{"formula": "CdMg3S4", "sg": "R-3m", "xc": "HSEsol", "cell volume V (hexagonal axes) [Å³]": 428.4, "number of atoms in the cell": 24}
{"formula": "CsCl-type ThP", "xc": "PET-OMat-S (machine-learned potential)", "cell volume V (Z = 1) [Å³]": 44.80, "volume per atom [Å³]": 22.40}
{"formula": "MgBiO3", "sg": "R3", "xc": "r²SCAN", "cell volume V (hexagonal axes, Z = 6) [Å³]": 378.0, "volume per atom [Å³]": 12.60}
{"formula": "ZrSiC2", "sg": "P63mc", "xc": "PBEsol", "cell volume V (Z = 2) [Å³]": 105.6}
{"formula": "Al3CuSc2", "sg": "P3m1", "xc": "PBEsol", "cell volume V [Å³]": 103.7, "number of atoms in the cell": 6}
{"formula": "ZnCo3C", "sg": "Pm-3m", "xc": "r²SCAN", "remark": "doubtful", "cell volume V (5 atoms) [Å³]": 53.50, "volume per atom [Å³]": 10.70}
{"formula": "SrC6", "sg": "Pm-3m", "xc": "PBEsol", "cell volume V (7 atoms) [Å³]": 63.43}
{"formula": "BaSr2Zn", "sg": "I4/mmm", "xc": "r²SCAN+SOC", "cell volume V [Å³]": 707.0, "number of atoms in the cell": 16, "volume per atom [Å³]": 44.19}
{"formula": "alpha-cristobalite SiO2", "xc": "PBE+D3(BJ)", "cell volume V [Å³]": 166.8, "number of formula units Z": 4}
{"formula": "2H-AlAuO2", "sg": "P63/mmc", "xc": "r²SCAN+U+rVV10", "cell volume V (Z = 2) [Å³]": 88.24, "volume per atom [Å³]": 11.03}
{"formula": "Sn3GeSe4", "sg": "P4/mmm", "xc": "r²SCAN", "cell volume V [Å³]": 208.1, "number of atoms in the cell": 8}
{"formula": "AlAuLa", "sg": "Pnma", "xc": "r²SCAN", "cell volume V (Z = 4) [Å³]": 277.9, "volume per atom [Å³]": 23.16}
{"formula": "Al8Zn16La5Ba2Na", "sg": "P4/mmm", "xc": "r²SCAN+rVV10", "cell volume V (32 atoms) [Å³]": 693.8}
{"formula": "Al4CuRh3", "sg": "P4/mmm", "xc": "PBEsol", "cell volume V (8 atoms) [Å³]": 104.6, "volume per atom [Å³]": 13.07}
{"formula": "C18H12N6NiS4", "sg": "P-1", "xc": "r²SCAN+rVV10", "cell volume V [Å³]": 498.2, "number of formula units Z": 1}
{"formula": "Ga5Al3As7Sb", "sg": "Pm", "xc": "PBEsol", "cell volume V (16 atoms) [Å³]": 379.8}
{"formula": "CeSi", "sg": "Pnma", "xc": "PBE+D3", "cell volume V (8 atoms) [Å³]": 178.6}
{"formula": "Au4NI", "sg": "I-4m2", "xc": "PBEsol", "cell volume V [Å³]": 229.4, "number of formula units Z": 2}
{"formula": "NaN3", "sg": "Pnnm", "xc": "HSE06", "cell volume V (Z = 2) [Å³]": 115.3}
{"formula": "Mg4P6As12S", "sg": "I-43m", "xc": "Hartree-Fock", "cell volume V (Z = 2) [Å³]": 1253}
{"formula": "TlRb2SbI6", "sg": "P-1", "xc": "r²SCAN+rVV10", "cell volume V [Å³]": 459.3, "number of atoms in the cell": 10}
{"formula": "perovskite MgNaF3", "sg": "Pnma", "xc": "PBE+D3", "cell volume V (20 atoms) [Å³]": 228.2}
{"formula": "ZnCd4Se2Te3", "sg": "Cm", "xc": "PBEsol", "cell volume V [Å³]": 606.5, "number of formula units Z": 2, "volume per atom [Å³]": 30.32}
{"formula": "cubic perovskite PbCsI3", "xc": "AM05", "cell volume V (5 atoms) [Å³]": 253.6}
{"formula": "Mg2NdSi2", "sg": "P4/mmm", "xc": "SevenNet-0 (machine-learned potential)", "cell volume V [Å³]": 105.3, "number of atoms in the cell": 5, "volume per atom [Å³]": 21.05}
{"formula": "Al3InN2P2", "sg": "P3m1", "xc": "LAK", "cell volume V [Å³]": 134.7, "number of formula units Z": 1}
{"formula": "Rb7Pt6Sb4", "sg": "R-3m", "xc": "r²SCAN", "cell volume V (hexagonal axes) [Å³]": 1555, "number of formula units Z": 3}
{"formula": "TiW", "sg": "Cmmm", "xc": "PBEsol", "cell volume V (4 atoms) [Å³]": 62.57}
{"formula": "Na2Cr2O3F2", "sg": "C2/m", "xc": "PBE+U", "cell volume V (Z = 4) [Å³]": 471.2}
{"formula": "FeCu3S4", "sg": "I-42m", "xc": "r²SCAN", "cell volume V (16 atoms) [Å³]": 281.9}
{"formula": "Co5PtCu", "sg": "I4mm", "xc": "EAM (force field)", "cell volume V (14 atoms) [Å³]": 164.2}
{"formula": "Al2B2N3Sb", "sg": "Pmm2", "xc": "PBE+D3(BJ)", "cell volume V [Å³]": 109.1, "number of formula units Z": 1}